rhombohedral manganese metagermanate (space group R3c) was studied in PBEsol (remark: not the ground state), where its unit-cell volume (hexagonal axes, 30 atoms) equals 300.0 Å³.
Within PBE, CrB-type NiZr is found to have a unit-cell volume of 134.4 Å³ and a number of formula units Z of 4.
rhombohedral HgMgO2 (space group R-3m) was studied in HSE06, where its unit-cell volume (hexagonal axes) equals 161.9 Å³ and its number of formula units Z equals 3.
ZrCo3B2 (space group P6/mmm) was studied in PBE, where its unit-cell volume equals 62.00 Å³ and its number of atoms in the cell equals 6.
rhombohedral Al2Ga2In3ScO12 (space group R3) was studied in MACE-MPA-0+D3(BJ) (machine-learned potential), where its unit-cell volume (hexagonal axes, Z = 3) equals 639.3 Å³.
monoclinic Rb3KTe2Br8I4 (space group Pm) was studied in PBEsol, where its unit-cell volume equals 667.3 Å³ and its number of formula units Z equals 1.
tetragonal Zn2PdNb (space group P4/mmm) was studied in PET-OMat-S (machine-learned potential), where its unit-cell volume equals 61.54 Å³ and its number of formula units Z equals 1.
Within r²SCAN, monoclinic Zn13Mg10Cu2Te24 (space group Pm) is found to have a unit-cell volume (49 atoms) of 1459 Å³ and a volume per atom of 29.78 Å³.
Within PBEsol, InAlP2 (space group P-4m2) is found to have a unit-cell volume (4 atoms) of 91.01 Å³.
Within r²SCAN, Na7Pd3As2 (space group P-3m1) is found to have a unit-cell volume of 314.9 Å³ and a number of formula units Z of 1.
monoclinic Ga2MgTe4 (space group P21) was studied in r2SCAN+rVV10, where its unit-cell volume equals 452.1 Å³ and its number of atoms in the cell equals 14.
La2Co3 (space group Cmce) was studied in PBEsol, where its unit-cell volume equals 361.7 Å³ and its number of formula units Z equals 4.
monoclinic V2NaO4 (space group C2/c) was studied in revPBE, where its unit-cell volume equals 345.8 Å³ and its number of atoms in the cell equals 28.
CaHN (space group Pnma) was studied in r2SCAN+D4, where its unit-cell volume equals 134.1 Å³ and its number of atoms in the cell equals 12.
Within PBEsol, Mn3CoFe6Ni6 (space group I4mm) is found to have a unit-cell volume (Z = 2) of 350.0 Å³.
Within HSE06, rhombohedral ordered Sn2.5Si0.5Pb2 (space group R3m) is found to have a unit-cell volume (hexagonal axes, 30 atoms) of 1078 Å³.
Within SevenNet-0+D3(BJ) (machine-learned potential), monoclinic PNO2F6 (space group C2/m) is found to have a unit-cell volume of 243.1 Å³ and a number of formula units Z of 2.
Within PBEsol, Nb4W5Mo (space group P4/mmm) is found to have a unit-cell volume (10 atoms) of 162.7 Å³.
Within r²SCAN, trigonal Tl2CsF3 (space group P31) is found to have a unit-cell volume of 465.3 Å³ and a number of atoms in the cell of 18.
Within HSE06, Lu2AsBi (space group P4/nmm) is found to have a unit-cell volume (Z = 2) of 242.2 Å³ and a volume per atom of 30.28 Å³.
Within HSE06, rhombohedral AgPtPd3Sr (space group R3m) is found to have a unit-cell volume (hexagonal axes, Z = 3) of 334.4 Å³ and a volume per atom of 18.58 Å³.
Within r²SCAN, Pt2SbTe3 (space group C2/m) is found to have a unit-cell volume (24 atoms) of 607.0 Å³.
Within r2SCAN+SOC, tetragonal Al7AuCa2 (space group P4mm) is found to have a unit-cell volume (Z = 1) of 204.1 Å³.
Within PBE+D3(BJ), tetragonal In2NP (space group P-4m2) is found to have a unit-cell volume (Z = 1) of 80.39 Å³.
InZr2C MAX phase (space group P63/mmc) was studied in HSEsol, where its unit-cell volume equals 142.9 Å³ and its number of formula units Z equals 2.
Y2RuO5(O2) (space group Pmc21) was studied in r2SCAN+rVV10, where its unit-cell volume equals 1076 Å³ and its number of formula units Z equals 8.
hexagonal diamond silicon was studied in SCAN, where its unit-cell volume equals 79.85 Å³ and its number of atoms in the cell equals 4.
Within r²SCAN, trigonal Cr4MoC4N (space group P321) is found to have a unit-cell volume of 257.7 Å³ and a number of atoms in the cell of 30.
monoclinic Al2B2PSb2As (space group Cm) was studied in PET-MAD-S 1.6 (machine-learned potential), where its unit-cell volume equals 318.0 Å³ and its number of formula units Z equals 2.
Within PET-OMAD-S (machine-learned potential), trigonal Y3GeS2 (space group P-3m1) is found to have a unit-cell volume of 130.9 Å³ and a number of formula units Z of 1.
orthorhombic hafnium disulfide (space group Pnma) was studied in HSE06, where its unit-cell volume (12 atoms) equals 209.4 Å³.
Within r2SCAN+rVV10, monoclinic Sn6Te3SeS2 (space group C2/m) is found to have a unit-cell volume of 676.1 Å³ and a number of atoms in the cell of 24.